1. Ru2TcGa (Fm-3m): r2SCAN meta-GGA TDDFT reflectance at 58.4 nm 20.1 %, TDDFT reflectance at 30.4 nm 1.06 %, TDDFT absorption depth at 58.4 nm 6.1 nm, TDDFT absorption depth at 30.4 nm 13.0 nm